Calculated properties

When Ba₄MnO₁₂Sb₃ [Im3̄m, no. 229] (evaluated at temperature T = 600 K) is calculated with r2SCAN+U (remark: metallic, and in good metals electrons carry most of the heat; the lattice part leaves out scattering by electrons, so may be too high), the lattice thermal conductivity κl in the absence of isotopic disorder is 2.0 W m⁻¹ K⁻¹, the CV is 2.77 MJ/(m³ K) and the cubic anharmonicity of the forces at classical thermal amplitudes as a percentage of the harmonic term is 26.